Simulation summary

We ran DFT-r2SCAN on Na3BiSc2Se6 in C2/m and found that its principal component of the electric field gradient at the bismuth site is -6.63 ×10²¹ V/m², its bismuth electric field gradient (EFG) asymmetry parameter is 0.13, its absolute value of the nuclear quadrupole coupling constant of bismuth is 67.6 MHz, its highest pure quadrupole resonance frequency of bismuth is 11.3 MHz, its principal component of the electric field gradient at the scandium site is 0.099 ×10²¹ V/m² and its scandium electric field gradient (EFG) asymmetry parameter is 0.70.

We ran DFT-r2SCAN on Ba₃BN₃ in P4/mmm and found that its Δa/a (%) per 1% ΔV/V is 0.39 and its axial strain εc (%) at a volume strain of 1% is 0.22.